Formula; Symmetry; System; Functional; Remark; Result
wolframite-type ScTaO4; P2/c; Mg on Sc's site; hybrid DFT (HSE06); -; "ε(-1/+1) − Ev 0.93 eV; Ec − ε(-1/+1) 4.89 eV"
HgNi; Pm-3m; -0.75% (001) biaxial strain; PET-MAD-S 1.6 (machine-learned potential); -; wavenumber of the lowest-lying optical phonon at the Brillouin zone centre (negative if imaginary) 173.8 cm^-1
a-GeTeSe (atomic ratio Ge:Te:Se = 26:67:7); -; -; r²SCAN+rVV10; a learned potential made the glass; material density 5.36 g/cm3
Ba4P3; Pbam; neutral P vacancy, 4f position, fractional coordinates 0, 0.5, 0.1, P-rich chemical potential; r²SCAN+rVV10; -; "formation energy before geometry optimization 2.64 eV; ΔM_tot 1 Bohr magnetons"
RhO2; Pa-3; (001) surface, 14.4 Å film; DFT (r2SCAN); -; computed bandgap energy 0.00 eV
Ba2CuAs2; C2/m; -; r²SCAN+rVV10; -; "lightness (L*) 69; CIE 1976 a* coordinate 0.00; CIE b* 0.00; C* 0.00"
Ca5Se4S; Immm; T/K = 600; r²SCAN+rVV10; -; "third- to second-order force ratio F3/F2 in percent at classical thermal displacements 26; percentage of the inverse lifetime of heat-carrying phonons due to four-phonon collisions 15; tunnelling contribution as a percentage of thermal conductivity 6"
Zr3Pd4In2; P-3m1; -; DFT (r2SCAN); -; DOS at the Fermi level 0.48 per eV per atom
BaLa2Se4; I-42d; -; r²SCAN+rVV10; -; "La quadrupolar coupling constant CQ (absolute value) 31.5 MHz; highest ν_NQR(La) 6.18 MHz; electric field gradient (EFG) Vzz at selenium nuclei 3.94 ×10²¹ V/m²; quadrupole asymmetry parameter for selenium 0.81"
W2MoVSe8; Pmm2; neutral W vacancy (site 1 of 2), 24-atom cell, from the pure elements; PET-OMat-S (machine-learned potential); doubtful: it includes the strain energy of another functional's geometry; defect formation enthalpy ΔHf 4.33 eV
Sr2MgMn2P2O2; I-4m2; (1 0 7)-oriented surface; DFT (r2SCAN); -; specific surface energy 0.96 J/m2
Cu6Sn5(100) [C2/c]/Ca2Si(001) [Pnma]; -; -; r²SCAN+rVV10; this method failed a lab check: work of separation; interfacial work of separation 1.76 J/m2